Sb4MnSe8 (R-3m) / GGA-PBEsol / volume of the conventional unit cell (hexagonal axes, 39 atoms) 971.3 Å³
YScAlN3 (P3m1) / r2SCAN meta-GGA / volume of the unit cell (Z = 1) 68.40 Å³ / volume per atom 11.40 Å³
GeSc3SbS7 (P3m1, trigonal) / DFT-LDA / volume of the unit cell (12 atoms) 242.7 Å³
potassium ferrite (KFeO2) (Pbca, orthorhombic) / PBE+D3 / cell volume V (64 atoms) 986.9 Å³ / volume per atom 15.42 Å³
Ti3Au2Pb (P4/mmm, tetragonal) / GGA-PBEsol / volume of the conventional unit cell 106.3 Å³ / number of formula units Z 1
CaMgW2O8 (I-4) / MACE-MPA-0 (machine-learned potential) / unit cell volume (Z = 2) 301.7 Å³
TaMo3As4 (Cmc21, orthorhombic) / GGA-PBE / unit cell volume (32 atoms) 539.0 Å³
KCrMo2O8 (P-3m1, trigonal) / r2SCAN+U / volume of the unit cell 194.5 Å³ / number of formula units Z 1
Ca2Pt6As (C2/m, monoclinic) / r2SCAN meta-GGA / volume of the conventional unit cell 324.9 Å³ / number of formula units Z 2
LiLaGe (Pnma) / HSE06 hybrid DFT / unit cell volume (Z = 4) 278.0 Å³
Fe3Ni3Se8 (C2/m, monoclinic) / MACE-MPA-0 (machine-learned potential) / cell volume V 470.3 Å³ / number of formula units Z 2
CuAgAl2Se4 (I-4, tetragonal) / GGA-PBEsol / unit cell volume 363.6 Å³ / number of formula units Z 2